Computed values

crystal & space group & functional & result \\
\hline
NaAcTiO4 & P4/nmm & r2SCAN & energy above the hull (EAH) 5 meV per atom; cohesive energy 6.17 eV/atom; density ρ 6.21 g/cc; energy of formation including the spin-orbit interaction -3.215 eV/atom \\
SrBi₅O₉ & No. 1 & r²SCAN+rVV10 & modulus of rigidity 23 GPa; tensile modulus 61 GPa \\
SrLa₃Co & No. 65 & r2SCAN & DOS at EF 1.43 per eV per atom \\
Li₈Pb₃ & No. 12 & r2SCAN & density of electronic states g(E) within roughly 0.4 eV on either side of the Fermi level 0.223 states/eV per atom \\